Simulation summary

DFT-r2SCAN gives CrCoIr2 (space group Cmcm) a C44 of 79.9 GPa, a C55 of 139 GPa and a C66 of 149 GPa.
r2SCAN with HSE06 band edges gives an Al_{Ge} center in Sr3Ge2B6O16 (space group No. 2) (remark: further charges may be stable) a ZPL position for electron capture by a center of charge 0 of 4.94 eV, an E_rel (e⁻ capture at q = 0) of 1.37 eV, an average phonon energy for electron capture in charge state 0 of 94 meV, a HR factor S, lower limit (e⁻ capture, charge state 0) of 14.7, a classical NMP barrier (e⁻ capture, initial charge state 0) of 2.32 eV and a luminescence band maximum for radiative capture of an electron by the defect with charge 0 of 3.57 eV.
DFT-r2SCAN gives the (10-13) surface plane of In2TeSe (space group No. 187) a surface energy σ of 0.40 J/m2.
r2SCAN with HSE06 band edges predicts that F on O's site in Mg2V2O7 (space group P-1) (site 2i at 0.13 0.46 0.79) has a 300 K emission peak width (FWHM) for capture of a VBM hole by the 0 charge state of 0.70 eV.
r2SCAN+rVV10 gives BaIn2Te4 (space group I422) an energy above hull (E_hull) of 12 meV atom⁻¹, an atomisation energy per atom of 3.45 eV per atom, a theoretical density of 5.57 g cm⁻³ and an E_form (SOC) of -0.943 eV per atom.
rVV10 gives Sb4Te2S (space group No. 166) a bulk elastic modulus of 36 GPa.
DFT-HSE06 predicts that MnSnF6 (space group No. 148) has an ε∞ of 2.13, an optical index n of 1.46, a refractive index anisotropy (Δn) of 0.013, a R (below Eg) of 0.035 and a high-frequency polarizability α∞ of 7.55 Å³ per formula unit.
r2SCAN+rVV10 with HSE06 band edges predicts that the interface between Co(0001) and TiO2(001) (brookite type) has an electron injection barrier of 0.63 eV.
DFT-r2SCAN predicts that the (11-20) surface plane of 33R-SiC (SiC termination above SiC) has an energy of occupied surface states above the valence band maximum of 0.42 eV, an offset of the empty surface band minimum below the bulk CBM of 0.82 eV and a tensile surface stress τ averaged over in-plane directions of -1.2 N/m.
DFT-PBEsol gives the (11-20) surface plane of ScTlGeBr6 (space group No. 149) (14.0 Å film) a CBM depth below vacuum of 3.77 eV.
self-consistent phonons (a learned potential corrected by r2SCAN, on DFT's structure as the potential relaxed it when warm) gives Nb3Mo (space group No. 225) (temperature: 300) a lowest static mode wavenumber in the superlattice at room temperature from SCPH using an r2SCAN-corrected machine-learned force field of 34 1/cm, a static ω of the softest cell-doubling phonon (T = 300 K, SCPH, r²SCAN-corrected ML potential) of 114 1/cm, a static SCPH frequency of the lowest zone-center optical mode at room temperature using an r2SCAN-corrected MLIP of 186 1/cm, an anharmonicity measure σ including zero-point motion at room temperature from SCPH with an r2SCAN-corrected potential of 0.12, a volume at room temperature from SCPH with an r2SCAN-corrected machine-learned potential of 17.39 Å3/atom and a vibrational free energy at room temperature from SCPH with an r2SCAN-corrected potential of -18.3 meV atom⁻¹.
DFT-r2SCAN predicts that MnIrPd6 (space group Fm-3m) has a Fermi-level density of states g(EF) in the presence of SOC of 1.07 per eV per atom.
r2SCAN + spin-orbit coupling predicts that TiP2 (space group No. 62) (remark: The undoped crystal's own electrons and holes change the coefficient by 10 μV/K or more up to 10²¹ per cm³ at 300 K, up to 10²¹ at 600 K and up to 10²¹ at 900 K, and the second set's often at heavier doping and lower temperature too. Those values, of which some even have their sign reversed, hang on the overlap, and on giving electrons and holes the same relaxation time. r2SCAN can close a real gap) has a Sa (undoped, 600 K) of -37 μV/K and a Sa (undoped, 900 K) of -47 μV/K.
EV93 predicts that Sr2AuN (space group No. 166) (remark: doubtful) has a reciprocal of the direction-averaged inverse hole effective mass of 1.759 m0.
HSE06+D3(BJ) gives Sc2SnS4 (space group No. 166) (on the lattice of Sc2GeS4) a computed E_gap of 0.00 eV.
DFT-r2SCAN predicts that NaEuS2 (space group No. 166) has a magnetization M of 1.50 μ_B/atom.
r2SCAN+rVV10 predicts that AuSb2F12 (space group P-1) has a size of the spin moment per gold atom with spin-orbit interaction included of 0.59 μB.
When Ga (Cmce) is measured, the mean surface energy is 0.767 J/m² (283 to 293 K). DFT-PBEsol predicts that the (110) surface of Ga (space group Cmcm) (10.5 Å film) has a surface energy σ of 0.60 J/m2.
r2SCAN+rVV10 gives La6P3TeSe2 (space group No. 12) a first-neighbor distance r(La–P) of 2.93 angstrom, a first-neighbor distance r(La–Se) of 3.12 angstrom and a first-neighbor distance r(La–Te) of 3.21 angstrom.
DFT-PBEsol gives ScTaO4 (space group No. 15) a lowest Γ-point phonon frequency excluding acoustic modes (imaginary reported as negative) of 105.2 1/cm, an ε∞ (isotropic average) of 5.367 and an orientationally averaged refractive index in the long-wavelength limit of 2.317.
DFT-r2SCAN gives TaRh2Zn (space group No. 139) a mean net atomic charge of Ta from Bader analysis of 1.51 e, a mean net atomic charge of Rh from Bader analysis of -0.88 e and a mean net atomic charge of Zn from Bader analysis of 0.25 e.
r2SCAN+rVV10 predicts that BaMgSnTe3 (space group P21/m) has a G of 14.6 GPa, an E-modulus of 35.6 GPa, a lateral contraction ratio ν of 0.22, a theoretical density of 4.99 g cm⁻³, a bulk modulus of 17.4 GPa and an A^U of 2.5.
PET-MAD-S 1.6 (machine-learned potential) predicts that Ag8Al3Ga (space group No. 8) has a bulk elastic modulus of 83 GPa.
DFT-r2SCAN predicts that Y2Pt3ZnAl4 (space group No. 115) has a mean net atomic charge of Y from Bader analysis of 1.79 e, a mean net atomic charge of Pt from Bader analysis of -3.24 e, a mean net atomic charge of Zn from Bader analysis of -0.69 e and a mean net atomic charge of Al from Bader analysis of 1.71 e.